DFT results

Ni2Nb2Y in I4/mmm | PBEsol+DMFT | electronic heat capacity coefficient γ: 21.150 mJ/(mol K²)